First-principles data

Crystal & Space group & Case & Functional & Remark & Result \\
\hline
La2O2Te & I4/mmm & Te on O's site & r2SCAN with HSE06 band edges & - & transition level ε(0/+) measured from the VBM 0.31 eV; transition level ε(0/+) measured down from the CBM 2.47 eV \\
beta-Ga2O3 & C2/m & V_O & HSE06 & - & transition level ε(0/2+) measured from the VBM 2.75 eV; transition level ε(0/2+) measured down from the CBM 1.43 eV \\
Bi2S6O21 & P-1 & N_O, 2i position, fractional coordinates 0.26, 0.72, 0.44 & HSE06 & - & transition level ε(0/+) measured from the VBM 0.85 eV; transition level ε(0/+) measured down from the CBM 5.15 eV; transition level ε(-/0) measured from the VBM 1.95 eV; transition level ε(-/0) measured down from the CBM 4.05 eV \\
SnZn2O4 & Cmmm & Ni_Sn & HSE06 & further charges may be stable & transition level ε(-/0) measured from the VBM 0.68 eV; transition level ε(-/0) measured down from the CBM 1.80 eV; transition level ε(2-/-) measured from the VBM 1.74 eV; transition level ε(2-/-) measured down from the CBM 0.74 eV \\